tetragonal CsAuBr3 perovskite (space group I4/mmm) by PBEsol (remark: doubtful) → average distance from the Br site to its first coordination shell 2.472 angstrom